At the r2SCAN meta-GGA level, Al4Pt5Rh2Zr (I4/mmm, tetragonal) shows a shear modulus G of 97 GPa and a Young modulus of 255 GPa. According to r2SCAN+rVV10, AcBrHI (R3m, rhombohedral) has a shear modulus G of 13.8 GPa, a Young modulus of 34.3 GPa, a Poisson ratio (ν) of 0.24, a theoretical density of 5.98 g/cc, a modulus of hydrostatic compression of 19.2 GPa and a universal elastic anisotropy index of 2.8. According to r2SCAN+U, NiO6SeZn2 (R3, rhombohedral) has a shear modulus G of 47 GPa and a Young modulus of 129 GPa. At the r2SCAN meta-GGA level, Cu3La3Ni2 (Cmcm, orthorhombic) shows a shear modulus G of 16 GPa and a Young modulus of 44 GPa.